Computed values

Li6SeO6 (R-3, #148) by HSE06 => calculated minimum direct band gap 4.89 eV, calculated band-gap energy (incl. SOC) 4.39 eV
MgAl2O4 spinel (Fd-3m), interstitial Al by DD-RSH-CAM (remark: further charges may be stable) => (0/+) CTL above the VBM 9.21 eV, (0/+) CTL below the CBM 0.09 eV
TaPd2 on GaN(0001) by r2SCAN => interfacial energy 1.17 J m⁻²
ThZnBr6 (C2/m, #12) by HSE06+D3(BJ) (remark: without LO-TO splitting) => maximum zone-center phonon frequency (no LO-TO splitting) 202 1/cm
AuLaBaSe2S (Cmcm, #63) by r2SCAN with spin–orbit coupling => undoped conductivity σ divided by scattering time τ at 900 K 0.00015 ×10¹⁸ per Ω m s
Pd2Cm2O7 (Fd-3m) by r2SCAN shifted to the HSE06 gap => refractive index extrapolated to infinite wavelength 2.93, optical dielectric constant 8.56, refractive index at 589 nm 3.42, direct-transition absorption onset at α = 1 × 10⁴ cm⁻¹ 1.58 eV, calculated blueshift of the absorption onset from the bandgap 0.05 eV, direct-transition absorption onset at α = 10 × 10⁴ cm⁻¹ 2.00 eV
Al2Ga3InN6 (Pmm2, #25) by PBEsol => min. optical phonon freq. at Γ (imag. as negative) 93.79 1/cm, average ε_∞ 5.843, κ_l,avg (300 K) 60.27 W m-1 K-1, directionally averaged lattice thermal conductivity at 300 K without isotope scattering 62.75 W m-1 K-1, long-wavelength refractive index n_∞ averaged over polarisation directions 2.417
C14H10CdN12S2 (P2_1/c, #14) by r2SCAN+rVV10 => energy above hull (E_hull) 304 meV/atom, E_coh per atom 4.92 eV atom⁻¹, density ρ 1.96 g/cm3
WSe2 (P-6m2, #187), under an applied pressure of 2 GPa by MS-PBEl => effective mass of electrons 0.49 m_e
MnGeO3 (Pbca, #61) by RPBE (remark: in its own antiferromagnetic order) => net magnetic moment μ 0.0 μ_B/atom
NaLa(SeO3)2 (P21/c) by r2SCAN => pressure coefficient of the band gap dE_g/dP -1.2 meV/GPa, calculated band gap volume deformation potential 0.06 eV, calculated rate of change of the minimum vertical gap with the natural logarithm of volume -0.17 eV, B 54.4 GPa
GaYTe3 (Ama2, #40), negative charge carriers (e⁻) by HSE06 with spin–orbit coupling => largest ratio of power factor to scattering time at 300 K with a thermopower of at least 100 μV/K in magnitude 2.8 ×10¹⁰ W/(m K² s), largest ratio of power factor to scattering time at 600 K with a thermopower of at least 100 μV/K in magnitude 17 ×10¹⁰ W/(m K² s)
PtPd4Ti (Cmmm, #65) by r2SCAN => NN Ti–Pd separation 2.70 Å, NN Pd–Pt separation 2.72 Å
BeMgSi2P4 (I-4, #82) by AMSET without the carriers' screening of phonons (r2SCAN's bands fitted to HSE06's, with spin-orbit coupling) => n-type carrier mobility at 600 K computed with AMSET 139 cm²/(V s), AMSET power factor at 600 K and optimal electron doping 25.7 μW/(cm K²), Seebeck coefficient calculated with AMSET at 600 K and an electron concentration of 10¹⁹ cm⁻³ -286 μV K⁻¹, peak dimensionless figure of merit for electron carriers at 600 K with an assumed phonon thermal conductivity κ_ph 0.58, AMSET-calculated n-type mobility at 600 K along the axis with the second-highest mobility 164 cm²/(V s), 1/τ_POP (electrons, pure crystal, 600 K) 29.0 per ps
RhB (P6_3/mmc, #194) by r2SCAN => Rh 4d PDOS at E_F (states/eV/Rh atom) 0.15, B 2p PDOS at E_F (states/eV/B atom) 0.067
Al3CuPd2Hf3 (P-62m, #189) by r2SCAN => atomic volume 17 Å³/atom